Compound  Space group  Method  Remark  Result
Ir2BaP2  I4/mmm  r²SCAN  -  conventional cell volume 199.9 Å³; number of formula units Z 2; volume per atom 19.99 Å³
RuPbO3  P6_3/mmc  r²SCAN  -  conventional cell volume (30 atoms) 378.1 Å³
bismuth tetratitanate  C2/m  BEEF-vdW  -  conventional cell volume 432.3 Å³; number of atoms in the cell 34
ZrTi2N3  P-3m1  PET-OMat-S (machine-learned potential)  -  conventional cell volume 62.79 Å³; number of atoms in the cell 6
Ti2CrAg  P4/mmm  PET-OMat-S (machine-learned potential)  -  conventional cell volume (4 atoms) 63.10 Å³; volume per atom 15.78 Å³
Ti4CN3  R-3m  GFN1-xTB (tight binding)  -  conventional cell volume (hexagonal axes) 225.0 Å³; number of atoms in the cell 24
BiGaRb2H2  Imm2  r²SCAN+rVV10  -  conventional cell volume 310.9 Å³; number of formula units Z 2
Sc2TeS  R3m  LDA  -  conventional cell volume (hexagonal axes) 236.5 Å³; number of formula units Z 3
Bi2Sb2S3  R-3m  vdW-DF-C09  -  conventional cell volume (hexagonal axes, Z = 3) 567.0 Å³; volume per atom 27.00 Å³
AlBePSe  P3m1  r²SCAN+rVV10  -  conventional cell volume 151.9 Å³; number of atoms in the cell 8
CdSr2O3  P-3m1  LDA  -  conventional cell volume 89.30 Å³; number of formula units Z 1
isoferroplatinum (FePt3)  -  GGA-PBEsol  not the ground state  conventional cell volume (4 atoms) 57.44 Å³
AlMn2W  P4/mmm  MACE-MPA-0 (machine-learned potential)  -  conventional cell volume (Z = 1) 51.75 Å³; volume per atom 12.94 Å³
PHSF2  P2_1/c  r²SCAN+D4  -  conventional cell volume (20 atoms) 325.6 Å³
Ga2MgTe4  I-4  r²SCAN  -  conventional cell volume 457.4 Å³; number of atoms in the cell 14
Sr2Ti2Ta3Fe4Sb5S2  I-4m2  r²SCAN  -  conventional cell volume 723.2 Å³; number of atoms in the cell 36
Zn9Ni2Sc3  Immm  r²SCAN  -  conventional cell volume (28 atoms) 428.1 Å³; volume per atom 15.29 Å³
hcp Pd  P63/mmc  r²SCAN  -  conventional cell volume (2 atoms) 30.06 Å³
Rb4Be3O5  C2/c  r²SCAN  -  conventional cell volume (Z = 4) 784.8 Å³; volume per atom 16.35 Å³
MgCd2ZnSTe3  Amm2  r²SCAN  -  conventional cell volume (16 atoms) 488.0 Å³
GaInN2  P3m1  GGA-PBEsol  -  conventional cell volume 53.59 Å³; number of formula units Z 1
W2ZnMgO8  P2  r²SCAN  -  conventional cell volume (12 atoms) 131.9 Å³
CoAgNi5  R3m  SevenNet-0 (machine-learned potential)  -  conventional cell volume (hexagonal axes, 21 atoms) 248.6 Å³
Al3NiCoIrZr3  P-6  GGA-PBEsol  -  conventional cell volume (Z = 1) 143.5 Å³
ZnSnP2  Aem2  SevenNet-0+D3(BJ) (machine-learned potential)  -  conventional cell volume (32 atoms) 718.4 Å³
MoN  Cmc21  r²SCAN  -  conventional cell volume 322.2 Å³; number of atoms in the cell 32; volume per atom 10.07 Å³
LaRhO3  Pnma  PET-MAD-S 1.6 (machine-learned potential)  -  conventional cell volume 250.9 Å³; number of atoms in the cell 20
Hf2Zr2NbC3N2  Imm2  r²SCAN  -  conventional cell volume 241.5 Å³; number of formula units Z 2
Mg2CoF6  P42/mnm  r²SCAN+U  -  conventional cell volume 200.5 Å³; number of formula units Z 2
Np2K3O5F2  Cmcm  r²SCAN+U  -  conventional cell volume (48 atoms) 840.5 Å³
C2N4O4Te3  C2/c  r²SCAN+D3(BJ)  -  conventional cell volume 911.7 Å³; number of atoms in the cell 52
GaB2Sb3  P3m1  RPBE  -  conventional cell volume (6 atoms) 137.3 Å³; volume per atom 22.88 Å³